r²SCAN, of the electrons alone, at long wavelengths gives LiBeAlF6 (P1) an index of refraction (n) of 1.322 and an optical anisotropy Δn of 0.011.
r²SCAN, of the electrons alone predicts that NaAuS2 (Amm2) has an index of refraction (n) of 2.499.
r²SCAN, of the electrons alone, at long wavelengths gives Mg6SbAsN2 (Fm-3m) an index of refraction (n) of 3.073 and an optical anisotropy Δn of 0.000.
r²SCAN, of the electrons alone, at long wavelengths gives ScOBr (Pmmn) an index of refraction (n) of 1.915 and an optical anisotropy Δn of 0.218.